First-principles data

Q: What does r2SCAN give for Ca3Cu2Sn4 (C2/m)?
A: The states at the Fermi level per eV per atom of its element (Ca 3d) is 0.27, the states at the Fermi level per eV per atom of its element (Cu 3d) is 0.12, the states at the Fermi level per eV per atom of its element (Sn 5s) is 0.029 and the states at the Fermi level per eV per atom of its element (Sn 5p) is 0.44.

Task: estimate the r2SCAN result for Mg4Rh (I4/m).
Answer: states at the Fermi level per eV per atom of its element (Rh 4d) 0.36

Q: What does r2SCAN give for Sc2Al3Ge (R-3m)?
A: The states at the Fermi level per eV per atom of its element (Sc 3d) is 0.59, the states at the Fermi level per eV per atom of its element (Al 3p) is 0.055, the states at the Fermi level per eV per atom of its element (Ge 4s) is 0.027 and the states at the Fermi level per eV per atom of its element (Ge 4p) is 0.097.

Task: estimate the r2SCAN result for Ca5Ga2 (Ibam).
Answer: states at the Fermi level per eV per atom of its element (Ca 3d) 0.12, states at the Fermi level per eV per atom of its element (Ga 4s) 0.001 and states at the Fermi level per eV per atom of its element (Ga 4p) 0.38

Task: estimate the r2SCAN result for LaPd3Ga9 (C2/m).
Answer: states at the Fermi level per eV per atom of its element (La 5d) 0.55, states at the Fermi level per eV per atom of its element (La 4f) 0.13, states at the Fermi level per eV per atom of its element (Pd 4d) 0.26, states at the Fermi level per eV per atom of its element (Ga 4s) 0.10 and states at the Fermi level per eV per atom of its element (Ga 4p) 0.20

Task: estimate the r2SCAN result for La2Pt5Si (Imm2).
Answer: states at the Fermi level per eV per atom of its element (La 5d) 0.27, states at the Fermi level per eV per atom of its element (La 4f) 0.036, states at the Fermi level per eV per atom of its element (Pt 5d) 0.12 and states at the Fermi level per eV per atom of its element (Si 3p) 0.17

Q: What does r2SCAN give for U2Ir2Sn (P4/mbm)?
A: The states at the Fermi level per eV per atom of its element (U 6d) is 0.54, the states at the Fermi level per eV per atom of its element (U 5f) is 2.17, the states at the Fermi level per eV per atom of its element (Ir 5d) is 0.33, the states at the Fermi level per eV per atom of its element (Sn 5s) is 0.034 and the states at the Fermi level per eV per atom of its element (Sn 5p) is 0.27.

Q: What does r2SCAN give for Ta4Nb7 (P-1)?
A: The states at the Fermi level per eV per atom of its element (Ta 5d) is 1.16 and the states at the Fermi level per eV per atom of its element (Nb 4d) is 1.12.

Q: What does r2SCAN give for Nb2Mo4Ge3C3 (C2/c)?
A: The states at the Fermi level per eV per atom of its element (Nb 4d) is 0.64, the states at the Fermi level per eV per atom of its element (Mo 4d) is 1.09, the states at the Fermi level per eV per atom of its element (Ge 4s) is 0.033, the states at the Fermi level per eV per atom of its element (Ge 4p) is 0.25 and the states at the Fermi level per eV per atom of its element (C 2p) is 0.12.

Q: What does r2SCAN+rVV10 give for BaCrSe2 (P4/nmm)?
A: The states at the Fermi level per eV per atom of its element (Ba 5d) is 0.009, the states at the Fermi level per eV per atom of its element (Cr 3d) is 0.13 and the states at the Fermi level per eV per atom of its element (Se 4p) is 0.034.

Task: estimate the r2SCAN+rVV10 result for Tl5PaS4 (C2/m).
Answer: states at the Fermi level per eV per atom of its element (Tl 6s) 0.036, states at the Fermi level per eV per atom of its element (Tl 6p) 0.28, states at the Fermi level per eV per atom of its element (Pa 6d) 0.079, states at the Fermi level per eV per atom of its element (Pa 5f) 0.33 and states at the Fermi level per eV per atom of its element (S 3p) 0.034

Task: estimate the r2SCAN+rVV10 result for K2InAs2 (C2/m).
Answer: states at the Fermi level per eV per atom of its element (In 5s) 0.032, states at the Fermi level per eV per atom of its element (In 5p) 0.063, states at the Fermi level per eV per atom of its element (As 4s) 0.014 and states at the Fermi level per eV per atom of its element (As 4p) 0.33

Task: estimate the r2SCAN result for Sr2Pt8As (Amm2).
Answer: states at the Fermi level per eV per atom of its element (Sr 4d) 0.13, states at the Fermi level per eV per atom of its element (Pt 5d) 0.47, states at the Fermi level per eV per atom of its element (As 4s) 0.040 and states at the Fermi level per eV per atom of its element (As 4p) 0.26

Q: What does r2SCAN give for La5Y7 (C2/m)?
A: The states at the Fermi level per eV per atom of its element (La 5d) is 0.88, the states at the Fermi level per eV per atom of its element (La 4f) is 0.12 and the states at the Fermi level per eV per atom of its element (Y 4d) is 0.96.

Task: estimate the r2SCAN+rVV10 result for Ba2Sc2Bi2P (I4/mmm).
Answer: states at the Fermi level per eV per atom of its element (Ba 5d) 1.11, states at the Fermi level per eV per atom of its element (Sc 3d) 1.47, states at the Fermi level per eV per atom of its element (Bi 6s) 0.010, states at the Fermi level per eV per atom of its element (Bi 6p) 0.085 and states at the Fermi level per eV per atom of its element (P 3p) 0.092

Task: estimate the r2SCAN+rVV10 result for Sr3La3YTe8 (R-3m).
Answer: states at the Fermi level per eV per atom of its element (Sr 4d) 0.33, states at the Fermi level per eV per atom of its element (La 5d) 0.98, states at the Fermi level per eV per atom of its element (La 4f) 0.12, states at the Fermi level per eV per atom of its element (Y 4d) 0.38, states at the Fermi level per eV per atom of its element (Te 5s) 0.002 and states at the Fermi level per eV per atom of its element (Te 5p) 0.047